Computed values

With r2SCAN meta-GGA, we obtain for Ti6In2H (P-3m1, #164) a volumetric mass density of 5.94 g/cm³, an energy relative to competing phases of 30 meV per atom, a cohesive energy per atom of 4.15 eV atom⁻¹ and a density of states at the Fermi level of 0.64 per eV per atom.

With DFT (PBE), we obtain for Zr2Ga7Ge (Imm2, #44) (spin polarization neglected) a volumetric mass density of 6.83 g/cm³, a cohesive energy per atom of 3.80 eV atom⁻¹ and a density of states at the Fermi level of 0.35 per eV per atom.

With DFT (PBEsol), we obtain for HgZnSSe (R3m, #160) a unit-cell parameter a of 4.028 angstrom, a cell parameter along the c axis of 20.27 angstrom, a volumetric mass density of 6.593 g/cm³ and a mean nearest-neighbour distance of 2.439 angstrom.

Calculations on SiOS (R-3, #148) with r2SCAN meta-GGA yield a volumetric mass density of 1.97 g/cm³, an energy relative to competing phases of 64 meV per atom and a cohesive energy per atom of 5.31 eV atom⁻¹.

Calculations on Nb3MoN4 (P-6m2, #187) with PET-OMat-S (machine-learned potential) yield an atomic volume of 10.7 Å3/atom.

With PBEsol+DMFT at 600 K, paramagnetic, we obtain for MgCrO2 (C2/m, #12) (double counting: following, kelvin: 600) a paramagnetic DFT+DMFT gap of 2.6 eV, a largest long-lived local moment along one axis in paramagnetic DMFT of 3.8 Bohr magnetons and a largest instantaneous local magnetic moment along one axis from DMFT of 3.91 Bohr magnetons.

With r2SCAN meta-GGA, we obtain for Li3NiO3 (P312, #149) an atomic volume of 8.5 Å3/atom.

Calculations on KAg4GaSe4 (P-42m, #111) with HSE06 hybrid DFT yield a calculated electronic band gap of 1.83 eV.

Calculations on LiCuNiF6 (R3, #146) with r²SCAN+U yield a maximum local moment m_max of 1.65 Bohr magnetons, a saturation magnetisation μ_0M_s of 0.00 T and a ferromagnetic stabilization energy relative to the lowest competing magnetic order of -115.2 meV per magnetic atom.

Calculations on TaNb3P4 (C2, #5) with DFT (PBEsol) yield an atomic volume of 15.5 Å3/atom.

With r²SCAN+rVV10, we obtain for TaOF3 (Cmcm, #63) a calculated offset of the lowest direct gap above the band gap E_g in a free-standing single layer of 0.00 eV, a monolayer ionization potential of 10.19 eV, a vacuum potential step across an isolated monolayer of 0.00 eV, a calculated E_g(monolayer) − E_g(bulk) of 0.12 eV and an areal magnetization of an isolated monolayer of 0 μB per nm².

Calculations on PtGa (P213) with r2SCAN meta-GGA yield a magnetization M of 0.00 μB/atom.